SOGGA run on LaAgMgCa in #216 finished: cell volume (Z = 4) = 434.2 Å³
PET-OMat-S (machine-learned potential) run on PtVSi in #216 finished: unit-cell volume (12 atoms) = 197.5 Å³
DFT (PBEsol) run on ordered MgSn0.5Si0.5P2 in #82 finished: unit cell volume = 363.5 Å³, number of atoms in the cell = 16
PET-OMAD-S (machine-learned potential) run on Mg3SSe2 in #156 finished: unit-cell volume = 298.7 Å³, number of formula units Z = 2, volume per atom = 24.89 Å³
HSE12s run on Ga4Au4PdNi3Pt4 in #107 finished: cell volume V = 462.5 Å³, number of formula units Z = 2
MACE-MPA-0 (machine-learned potential) run on K4BiPO5 in Amm2 finished: volume of the unit cell (22 atoms) = 513.4 Å³
rigid-ion Morse (force field) run on cubic ZrCaO3 finished: volume of the unit cell (Z = 1) = 70.15 Å³
DFT (PBEsol) run on Cu2O in #224 finished: cell volume (Z = 2) = 75.78 Å³, volume per atom = 12.63 Å³
r2SCAN meta-GGA run on Li2TeF6 in #162 finished: volume of the unit cell = 102.6 Å³, number of atoms in the cell = 9
HSE06 hybrid DFT run on TaW5Nb in Fmm2 finished: cell volume V = 456.3 Å³, number of atoms in the cell = 28
HSE06 hybrid DFT run on Pt2CoPdNi4Si4 in Amm2 finished: volume of the unit cell (Z = 2) = 289.9 Å³
r2SCAN+rVV10 run on Sc2BiSe5 in #15 finished: volume of the unit cell = 3361 Å³, number of formula units Z = 16
HSE06 hybrid DFT run on Sc2CuAgTe4 in #156 finished: volume of the conventional unit cell = 223.4 Å³, number of formula units Z = 1, volume per atom = 27.92 Å³
SevenNet-l3i5 (machine-learned potential) run on HfTi2Mo3N6 in P3m1 (remark: doubtful: it relaxed to a cell whose proportions differ from the given one's by over 8%) finished: conventional cell volume (Z = 1) = 124.4 Å³
PW91 run on Ba2LuNbO6 in Fm-3m finished: cell volume = 591.9 Å³, number of formula units Z = 4
rev-vdW-DF2 run on normal spinel Al2MgO4 finished: unit cell volume = 537.6 Å³, number of formula units Z = 8, volume per atom = 9.600 Å³
r2SCAN meta-GGA run on Mg2ZnBN3 in P63/mmc finished: conventional cell volume (14 atoms) = 169.1 Å³
PET-MAD-S 1.6 (machine-learned potential) run on Ag2InKF4 in #6 finished: volume of the unit cell (Z = 1) = 131.2 Å³
DFT (PBE) run on rock-salt CsBr in #225 finished: cell volume (Z = 4) = 404.2 Å³
rMS-RPBEl run on BiYLi2Te4 in #10 finished: volume of the unit cell = 238.8 Å³, number of formula units Z = 1, volume per atom = 29.85 Å³
r2SCAN meta-GGA run on kesterite SnBeCu2S4 finished: volume of the unit cell (16 atoms) = 293.8 Å³
r2SCAN meta-GGA run on Rh2Mg5Ca in #71 finished: unit cell volume (Z = 2) = 339.4 Å³
HISS run on BeCu2SnTe4 in I-4 finished: volume of the conventional unit cell = 431.0 Å³, number of atoms in the cell = 16
r2SCAN meta-GGA run on HfCu4Te4 in #121 finished: unit-cell volume = 444.1 Å³, number of atoms in the cell = 18